## forsterite (dimagnesium silicate), V_{Mg} migration, ion charge: 2, path: the easiest that leads in all three directions
r2SCAN on a learned potential's paths results
migration barrier in all three directions: 1.67 eV

## cubic BiRhSe (P2₁3), Br at the Se position (BrSe)
r2SCAN with HSE06 band edges results
remark: further charges may be stable
transition level above valence band (+1/0): 0.68 eV
transition level below conduction band (+1/0): 0.02 eV

## tetragonal Ba₂LaNbO₆ (I4/m)
r²SCAN results
electron density of states mass: 2.0 m_e
effective density of conduction states at 300 K: 7.1e+19 per cm³
distance to the next conduction band: 0.48 eV
hole mass: 2.5 m_e
hole density of states mass: 6.0 m_e
effective density of valence states at 300 K: 3.7e+20 per cm³

## TlSrIO6 (P-31c)
r²SCAN results
electron density of states mass: 0.45 m_e
effective density of conduction states at 300 K: 7.5e+18 per cm³
distance to the next conduction band: 0.73 eV
hole mass: 11 m_e
hole density of states mass: 13 m_e
effective density of valence states at 300 K: 1.2e+21 per cm³

## hexagonal CrV₂WN₄ (P6̄m2), -3% strain applied along the [0001] axis
r²SCAN results
volume: 8.7 Å³/atom

## tetragonal MnCuAl₂ (P4/mmm)
r²SCAN results
reflectance (450 nm): 60 %
reflectance (550 nm): 57 %
reflectance (633 nm): 57 %
reflectance (650 nm): 57 %

## CaNbO2N (Pmc21)
r²SCAN results
refractive indices for light polarised (along a): 2.328
refractive indices for light polarised (along b): 2.498
refractive indices for light polarised (along c): 2.640

## K2CuIn3Se6 (C2/c)
r2SCAN+rVV10 results
energy above hull: 8 meV/atom
cohesive energy: 3.42 eV/atom
density: 4.61 g/cm³